Calculated properties

When monoclinic K2RbBAs2 in C2/c is calculated with r²SCAN+rVV10 shifted to the HSE06 gap, the refractive index along the b axis at 589 nm is 2.08, the refractive index at 48° from [001] at a wavelength of 589 nm is 2.09 and the 589 nm refractive index along an indicatrix axis inclined at 27° to a is 3.19.

We ran r²SCAN on monoclinic AgKRbF6 in Cm and found that its maximum phonon frequency is 609 cm^-1, its highest long-wavelength LO phonon frequency ω_LO is 606 cm^-1, its phonon band center is 215 cm^-1, its equivalent Debye temperature for the first phonon frequency moment is 413 K, its maximum phonon gap is 62 cm^-1 and its zero-point vibrational energy is 40.0 meV/atom.

We ran r²SCAN on cubic SnCo6Y12 in Im-3 and found that its electric field gradient V_zz at Y is -4.59 ×10²¹ V/m², its yttrium electric field gradient (EFG) asymmetry parameter is 0.34, its electric field gradient V_zz at Co is 6.10 ×10²¹ V/m², its cobalt electric field gradient (EFG) asymmetry parameter is 0.86, its absolute value of the nuclear quadrupole coupling constant of cobalt is 61.9 MHz and its maximum cobalt nuclear quadrupole resonance (NQR) frequency is 12.2 MHz.

When orthorhombic Zn8CuRh2 in Immm is calculated with r²SCAN, the absorption cross section per particle volume (C_abs/V) for a small sphere immersed in water, 400 to 700 nm is 21 μm²/μm³ and the absorption cross section per particle volume (C_abs/V) for a small sphere immersed in water, 700 to 1350 nm is 3.6 μm²/μm³.

When monoclinic CsTe3I in C2 is calculated with r²SCAN, the formation energy from the elements is -0.70 eV/atom.

We ran r²SCAN on PbCl2-type ThS2 in Pnma and found that its per-axis rms displacement of Th atoms from equilibrium at 0 K is 0.031 Å and its per-axis rms displacement of S atoms from equilibrium at 0 K is 0.051 Å.

We ran HISS on Ra2ZnWO6 in Fm-3m and found that its volume is 13.8 Å^3/atom.

When triclinic PdLi2NaCl6 in P1 is calculated with r²SCAN, the electron occupation of the 4d subshell per palladium atom is 8.4, the mean energy of the filled palladium 4d states measured from the valence band edge is -3.23 eV, the electron occupation of the 3p subshell per chlorine atom is 5.5 and the mean energy of the filled chlorine 3p states measured from the valence band edge is -2.43 eV.

When the (2 2 1) surface of cubic CoMn3Si in P213 is calculated with r²SCAN, the adsorption energy E_ads of O at the r2SCAN level is -1.66 eV, the adsorption energy E_ads of N at the r2SCAN level is -1.88 eV and the r²SCAN adsorption energy difference ΔE_N* − ΔE_O* is -0.214 eV.

We ran r²SCAN+U on CuMg6CoO8 in P4/mmm and found that its width of the hyperbolic region is 0.84 eV and its absorptive part ε_2 of the interband dielectric function averaged from 800 to 2500 nm is 1.1.

When ScHf4C3N2 in R-3m is calculated with r²SCAN (remark: metallic, and in good metals electrons carry most of the heat), the bulk/shear modulus ratio is 1.26, the speed of longitudinal sound waves is 6.68 km/s, the transverse speed of sound is 4.15 km/s, the average speed of sound is 4.58 km/s, the θ_D is 593 K and the lower limit of lattice thermal conductivity is 1.6 W m⁻¹ K⁻¹.

When NiAs-type MgTe is calculated with HSEsol (remark: without LO-TO splitting), the highest phonon wavenumber at q = 0 (without LO–TO splitting) is 314 cm^-1.

We ran a dielectric-dependent hybrid + SOC on the interface of LaSc0.75Y0.25O3 with LaScO3 on BaSnO3(001) and found that its band offset VBM(LaSc0.75Y0.25O3) − VBM(LaScO3) is -0.0571 eV, its computed band gap of LaSc0.75Y0.25O3 is 6.23 eV and its computed band gap of LaScO3 is 6.04 eV.

We ran r²SCAN+rVV10 on orthorhombic UNiBa2S5 in Cmc21 and found that its computed band-gap energy (incl. SOC) is 0.00 eV.

We ran r²SCAN+U on ilmenite-type MnSnO3 in R-3 and found that its distance between the nearest tin and oxygen atoms is 2.04 Å and its distance between the nearest manganese and oxygen atoms is 2.13 Å.

We ran r²SCAN on CaAcRu2Ge2 in Pmma (no spin) and found that its formation energy from the elements is -0.61 eV/atom.